Simulation summary

compound  symmetry  system  functional  n-type Seebeck coefficient S (n = 10²⁰ cm⁻³, T = 300 K, scattering rate ∝ DOS) [μV K⁻¹]  Seebeck coefficient α at 300 K for 10²⁰ cm⁻³ hole doping with relaxation time τ ∝ 1/DOS [μV K⁻¹]
stannite Cu2CdSnS4  I-42m  temperature: 300, doping: 20  scattering in proportion to the density of states in r2SCAN with spin-orbit coupling  1  120